Calculated properties

1. Sb in place of Ge or Si at the interface of Si0.5Ge0.5 on Si(110), 1.19×10¹⁴ per cm²: r²SCAN (remark: the alloy is an ordered stand-in) E(impurity at interface) − E(impurity in bulk Si) 0.02 eV, impurity segregation energy (interface minus bulk Si₀.₅Ge₀.₅) -0.01 eV, solute partitioning energy from silicon into Si₀.₅Ge₀.₅ 0.03 eV
2. Bi substituting for Si at the sevenfold-coordinated CoSi₂(001)/Si(001) interface, 1.69·10¹⁴ at./cm²: r²SCAN (remark: the contact is strongly strained; the reference site may not be converged; an idealized interface; this method failed its lab check) E(impurity at interface) − E(impurity in bulk Si) -0.52 eV, impurity segregation energy (interface minus bulk CoSi₂) -1.84 eV, solute partitioning energy from silicon into CoSi₂ 1.32 eV
3. Ga replacing Si at the interface between C49-TiSi₂(131) and Si(111), 0.65·10¹⁴ at./cm²: r²SCAN (remark: an idealized interface; this method failed its lab check) E(impurity at interface) − E(impurity in bulk Si) -0.81 eV, segregation energy referenced to the C49-TiSi₂ interior (negative favours the interface) -0.10 eV, n-type SBH modulation by the interfacial dopant, relative to the undoped contact 0.00 eV
4. Cu as an interstitial at the interface of Al0.25Ga0.75As on GaAs(001), 1.56×10¹⁴ per cm²: HSE impurity segregation energy (interface minus bulk GaAs) -0.09 eV, impurity segregation energy (interface minus bulk Al₀.₂₅Ga₀.₇₅As) 0.00 eV, energy of partitioning from GaAs into Al₀.₂₅Ga₀.₇₅As -0.10 eV
5. As in place of Si at the interface of SiO2 on Si(111), graded model, 0.65×10¹⁴ per cm²: r²SCAN (remark: a nearly equal site gives another shift; an idealized interface; this method failed its lab check) E(impurity at interface) − E(impurity in bulk Si) -0.02 eV
6. N substituting for Sb at the InAs/GaSb(001) heterointerface, 0.66·10¹⁴ at./cm²: r²SCAN impurity segregation energy (interface minus bulk GaSb) -0.38 eV, band offset shift (InAs − GaSb) 0.04 eV
7. C impurity at the N site of the ZrB₂(0001)/GaN(0001) heterointerface, 2.85·10¹⁴ at./cm²: r²SCAN (remark: the reference site may not be converged; a lone dopant may differ; an idealized interface; this method failed its lab check on Si and Ge) impurity segregation energy (interface minus bulk GaN) -1.06 eV
8. Cu interstitial at the interface between Ge and the Si(001) substrate, 1.69·10¹⁴ at./cm²: HSE (remark: another sort of site lies lower) E(impurity at interface) − E(impurity in bulk Si) 0.03 eV, E(impurity at interface) − E(impurity in bulk Ge) -0.38 eV, solute energy difference (germanium interior minus silicon interior) 0.40 eV